Within r2SCAN+U, UCs3Cl8 [P6_3mc] is found to have a volume per atom of 34.6 A^3/atom. Nb2TiO5 [R-3] was studied in r2SCAN+U, where its volume per atom equals 12.5 A^3/atom. LaMgAuAg [R3m] was studied in LAK, where its volume per atom equals 25.1 A^3/atom. In3AsS3 [Cm] was studied in AM05, where its volume per atom equals 28.6 A^3/atom. Within r2SCAN+rVV10, AcLa2K3S6 [C2/m] is found to have a volume per atom of 29.4 A^3/atom. Sn3TeSe5 [R3] was studied in optPBE-vdW, where its volume per atom equals 28.9 A^3/atom. Within r2SCAN+U+rVV10, Cr2LiRb3Br9 [P-3m1] is found to have a volume per atom of 28.5 A^3/atom. PbRaCl6 [R-3] was studied in MS1, where its volume per atom equals 29.5 A^3/atom. Within RPBE, YFe3 [R-3m] is found to have a volume per atom of 15.9 A^3/atom. Within r2SCAN, ZnNi14Ti [P4/mmm] is found to have a volume per atom of 10.9 A^3/atom. Within r2SCAN, MoHfN2 [Pmmn] is found to have a volume per atom of 10.7 A^3/atom. ordered In0.5Ga0.5P [R-3m] was studied in r2SCAN+rVV10, where its volume per atom equals 22.9 A^3/atom.